B4Fe4Gd in P42/n by PBE+U => unit cell volume (Z = 2) 185.9 Å³